Simulation summary

At the r²SCAN+rVV10 and r²SCAN level, W2TeSe3 in P3m1, #156 shows a Fröhlich polaron coupling constant for holes of 0.046, a binding energy of the hole polaron of 1.1 meV, a hole polaron effective mass of 0.97 mₑ and an effective longitudinal optical phonon frequency of 25 meV.

According to r2SCAN meta-GGA, Ti4W5 in P-3m1, #164 has a bulk modulus B_0 of 198 GPa.

At the r²SCAN and r²SCAN+rVV10 level, WMoSe4 in P-6m2, #187 (remark: signs depend on the cell's orientation) shows an electro-optic tensor element r22 of 0.26 pm/V.

According to r²SCAN with HSE06 band edges, Si_i in α-calcium metasilicate in C2/c, #15 (Δμ at the growth limit of lowest defect ΔH_f) (remark: further charges may be stable) has a defect formation energy at the valence band maximum (q = +4) of -10.69 eV, a defect formation energy at the valence band maximum (q = +3) of -6.84 eV, a defect formation energy at the valence band maximum (q = +2) of -4.31 eV, a defect formation energy at the valence band maximum (q = +1) of 0.36 eV and a defect formation energy at the valence band maximum (q = 0) of 4.89 eV.

According to r²SCAN+U, BaMn2CmO6 in P4/mmm has a maximum local magnetic moment of 6.64 μB, a saturation magnetization of 0.00 T, an absolute spin polarisation at the Fermi level of 100 % and an energetic preference for ferromagnetism over the lowest-lying alternative ordering of -5 meV per magnetic atom.

At the r²SCAN+rVV10 level, C19H16FeOS in P1, #1 shows an electron DOS mass m_de of 6.4 mₑ, an effective density of states in the conduction band at 300 K of 4e+20 cm⁻³, an energy offset of the second conduction band from the first of 0.05 eV, a hole DOS mass m_dh of 21 mₑ, a hole effective density of states (Nv) at 300 K of 2.4e+21 cm⁻³ and an energy separation ΔE to the next valence band of 0.01 eV.

According to r2SCAN meta-GGA, Na5Tb4Si4O16F in I-4, #82 (remark: 4f moments left out) has a magnetic moment per atom of 0.00 μB/atom.

At the r2SCAN meta-GGA level, BaZnOSe in Cmcm shows a Ba-site V_zz of 6.17 ×10²¹ V/m², a Ba quadrupolar asymmetry parameter η_Q of 0.84, an absolute value of eQV_zz/h at the barium nucleus of 35.2 MHz, a highest Ba NQR frequency of 19.6 MHz, a Zn-site V_zz of -1.44 ×10²¹ V/m² and a Zn quadrupolar asymmetry parameter η_Q of 0.96.

According to r2SCAN meta-GGA, SrPdGaSn in R3m, #160 has a ρλ figure of merit along the worst transport axis of 25.8 ×10⁻¹⁶ Ω m².

At the r²SCAN+rVV10 level, AcBi2 in Cmce, #64 shows a formation energy per atom of -0.85 eV per atom.

At the r²SCAN+rVV10 level, LaBi3S6 in P2_1/m, #11 (T = 300 K) shows a heat-carrier mean free path (median) of 16 nm, a median v_g of heat-carrying phonons of 1.5 km s⁻¹ and a median lifetime of heat-carrying phonons of 11 ps.

According to r²SCAN+SOC, bismuth oxyselenide (Bi2O2Se) in I4/mmm, #139 has a VB spin splitting of 0.00 meV, a valence-band spin-splitting coefficient α of 0.00 eV Å, a conduction-electron spin splitting of 0.00 meV and a conduction-band spin-splitting coefficient α of 0.00 eV Å.

According to DFT (PBEsol), silicon carbide (SiC) in Pnnm, #58 (pressure: 6 GPa) has a min. optical phonon freq. at Γ (imag. as negative) of 182.8 cm^-1.

At the r²SCAN+U level, Ca6NpO8 in Fm-3m shows a Ca-site V_zz of 0.97 ×10²¹ V/m², a Ca quadrupolar asymmetry parameter η_Q of 0.75, an absolute value of eQV_zz/h at the calcium nucleus of 0.958 MHz, a highest Ca NQR frequency of 0.193 MHz and a Np-site V_zz of 0.00 ×10²¹ V/m².

According to DFT (PBEsol), Ni_Co in CoGa2 in Fddd, #70 (on 1 of 12 sublattice sites) has an energy of substitution of -0.27 eV.

According to r2SCAN meta-GGA, NbGa2 in Pnma has a bulk modulus B_0 of 143 GPa.